First-principles data

We ran DFT-r2SCAN on a (0001) slab of Zr2Au2C [P-3m1] and found that its DFT-r2SCAN adsorption energy of atomic fluorine is -0.52 eV.
We ran DFT-r2SCAN on the (211) surface of A15 Nb3Ge [Pm-3n] and found that its DFT-r2SCAN adsorption energy of atomic fluorine is -2.242 eV.